Computed values

According to r2SCAN+rVV10, UTe2Br (C2/m) has a formation energy of -0.99 eV per atom. At the DFT-PBEsol level, CdAl₄Sb₄Te (R3m) shows a formation energy of -0.17 eV per atom. According to r2SCAN+rVV10, amorphous H50Si50 at 1.691 g/cm³ (remark: a learned potential made the glass) has a Young's modulus of 38.798 GPa, a mean coordination of 3.985, a mean bond length of 2.341 Å, a formation energy of 0.143 eV/atom and a pressure of 0.920 GPa. At the DFT-HSE06 level, RbKMoS₄ (P2₁/m) shows a calculated least direct gap of 2.39 eV and a calculated band gap with spin-orbit coupling of 2.35 eV.